PBEsol predicts that a neutral Ta-site vacancy (VTa) in TiTa2Nb6 (No. 12) (36-atom cell) has a DOS within ~0.4 eV of EF of 1.370 states/eV per atom. PBEsol gives InTaO4 (Cmmm) a ρ of 8.039 g/cm³, a ⟨dNN⟩ of 2.006 Å, a lattice constant a of 6.769 Å, a cell length b of 6.995 Å, a cell parameter along the c axis of 3.139 Å and a mean In-site bond distance (CN = 6) of 2.156 Å. HSE06 gives SrTi2Ir3 (No. 123) (on the lattice of LaTi2Ir3) a DOS within ~0.2 eV of EF of 0.475 states/eV per atom. HISS predicts that CsCaHF2 (No. 123) has a bulk modulus K of 41 GPa. PBEsol gives KNa2AsO4 (No. 121) a formation energy of -1.8 eV/atom. r²SCAN gives NaScTe2 (No. 194) a Voigt–Reuss–Hill shear modulus of 16.71 GPa, a VRH-averaged elastic modulus E of 43.35 GPa, an elastic modulus C11 of 71.05 GPa, an elastic modulus C12 of 21.57 GPa and an elastic modulus C13 of 18.52 GPa. r²SCAN+SOC predicts that CB electrons in strontium metatantalate (SrTa2O6) (No. 162) has a largest ratio of power factor to scattering time at 300 K of 12 ×10¹⁰ W/(m K² s), a largest ratio of power factor to scattering time at 600 K of 20 ×10¹⁰ W/(m K² s) and a largest ratio of power factor to scattering time at 900 K of 21 ×10¹⁰ W/(m K² s). PBEsol predicts that ordered YP0.25Sb0.75 (No. 65) has an atomic volume of 27 Å^3/atom.